1. Zr4C3O (space group No. 221), spin-orbit: if heavy: DFT-r2SCAN resistivity at 300 K of a square wire 8 nm wide in r2SCAN, with any correction for spin-orbit coupling 34.4 μΩ cm
2. Sc3N2S (space group No. 164), spin-orbit: if heavy: DFT-r2SCAN resistivity at 300 K of a square wire 8 nm wide in r2SCAN, with any correction for spin-orbit coupling 26.3 μΩ cm
3. Sc5AsSe4 (space group No. 71): DFT-r2SCAN resistivity at 300 K of a square wire 8 nm wide in r2SCAN, with any correction for spin-orbit coupling 46.1 μΩ cm, Drude lifetime of the electrons at 300 K in r2SCAN, with any correction for spin-orbit coupling 4.8 fs, phonon-limited resistivity at 77 K by Ziman's formula in r2SCAN, with any correction for spin-orbit coupling 6.43 μΩ cm, plasma energy in r2SCAN, with any correction for spin-orbit coupling 5.21 eV, rise of the phonon-limited resistivity with temperature at 300 K 0.355 % per K, ratio of the highest to the lowest resistivity by direction in r2SCAN, with any correction for spin-orbit coupling 1.09
4. B20 RhGe (space group No. 198): DFT-r2SCAN resistivity at 300 K of a square wire 8 nm wide in r2SCAN, with any correction for spin-orbit coupling 135.5 μΩ cm, Drude lifetime of the electrons at 300 K 30.4 fs, phonon-limited resistivity at 77 K by Ziman's formula in r2SCAN, with any correction for spin-orbit coupling 9.75 μΩ cm, plasma energy in r2SCAN 1.69 eV, rise of the phonon-limited resistivity with temperature at 300 K in r2SCAN, with any correction for spin-orbit coupling 0.357 % per K, ratio of the highest to the lowest resistivity by direction in r2SCAN, with any correction for spin-orbit coupling 1.00
5. CrB-type NbB: DFT-r2SCAN resistivity at 300 K of a square wire 8 nm wide in r2SCAN, with any correction for spin-orbit coupling 24.0 μΩ cm, Drude lifetime of the electrons at 300 K in r2SCAN, with any correction for spin-orbit coupling 21.0 fs, phonon-limited resistivity at 77 K by Ziman's formula in r2SCAN, with any correction for spin-orbit coupling 0.62 μΩ cm, plasma energy in r2SCAN, with any correction for spin-orbit coupling 4.90 eV, rise of the phonon-limited resistivity with temperature at 300 K in r2SCAN, with any correction for spin-orbit coupling 0.455 % per K, ratio of the highest to the lowest resistivity by direction 1.53
6. YPd5Al2 (space group I4/mmm): DFT-r2SCAN resistivity at 300 K of a square wire 8 nm wide in r2SCAN, with any correction for spin-orbit coupling 21.8 μΩ cm, Drude lifetime of the electrons at 300 K 32.0 fs, phonon-limited resistivity at 77 K by Ziman's formula in r2SCAN, with any correction for spin-orbit coupling 1.47 μΩ cm, plasma energy in r2SCAN 4.07 eV, rise of the phonon-limited resistivity with temperature at 300 K in r2SCAN, with any correction for spin-orbit coupling 0.366 % per K, ratio of the highest to the lowest resistivity by direction in r2SCAN, with any correction for spin-orbit coupling 1.69